r²SCAN run on HfInTe2 in R-3m, on the lattice of HfInSe2 finished: product of resistivity and electron mean free path in the ab plane = 14.90 10⁻¹⁶ Ω m², (ρλ)_c = 21.96 10⁻¹⁶ Ω m²
BEEF-vdW run on IrCu₂ in P3̄m1, No. 164 finished: product of resistivity and electron mean free path in the ab plane = 7.445 10⁻¹⁶ Ω m², (ρλ)_c = 9.464 10⁻¹⁶ Ω m²